Calculated properties

formula  space group  functional  result
NiCoRh₄O₈  #216  DFT (r2SCAN)  cell volume 613.2 Å³; number of formula units Z 4
Cu2InGaS4  I-4  hybrid DFT (HSE06)  cell volume V 323.7 Å³; number of formula units Z 2
Ca₄Zr₃Sb₂F₃₀  #12  PBE0  volume of the unit cell 1551 Å³; number of formula units Z 2
ZrTiN₂  #12  PET-MAD-S 1.6 (machine-learned potential)  volume of the unit cell 261.2 Å³; number of formula units Z 6